r2SCAN meta-GGA predicts that the molybdenum chromium arsenide MoCrAs4 in #8 has an elastic stiffness C44 of 94.5 GPa, an elastic stiffness C55 of 86.3 GPa, an elastic stiffness C66 of 74.6 GPa, an elastic stiffness C15 of 1.7 GPa, an elastic stiffness C25 of 13.2 GPa and an elastic stiffness C35 of -3.1 GPa.